First-principles data

## YSnF7 in P21
r2SCAN results
remark: signs depend on the cell's orientation
second-harmonic coefficient (d22): 0.11 pm/V
second-harmonic coefficient (d23): -0.08 pm/V
second-harmonic coefficient (d14): -0.05 pm/V
second-harmonic coefficient (d16): -0.02 pm/V

## barium zinc oxide (BaZnO2) in Pna21
r2SCAN results
remark: signs depend on the cell's orientation
second-harmonic coefficient (d33): 6.63 pm/V
second-harmonic coefficient (d31): -5.38 pm/V
second-harmonic coefficient (d32): -3.30 pm/V

## RbAg3CdC6N6 in P312
r2SCAN results
remark: signs depend on the cell's orientation
second-harmonic coefficient (d22): -0.14 pm/V

## BaGa2As2O7 in R32
r2SCAN results
remark: signs depend on the cell's orientation
second-harmonic coefficient (d11): -2.24 pm/V

## Pb4Zr3TiO12 in Cm
r2SCAN results
remark: signs depend on the cell's orientation
second-harmonic coefficient (d11): -6.54 pm/V
second-harmonic coefficient (d32): 5.66 pm/V
second-harmonic coefficient (d31): 2.60 pm/V
second-harmonic coefficient (d13): -2.57 pm/V
second-harmonic coefficient (d12): 0.95 pm/V
second-harmonic coefficient (d33): 0.43 pm/V

## HgTe in P3221
r2SCAN results
remark: signs depend on the cell's orientation
second-harmonic coefficient (d11): -34.8 pm/V

## AgBi5S8 in F-43m
r2SCAN results
remark: signs depend on the cell's orientation
second-harmonic coefficient (d14): 34.2 pm/V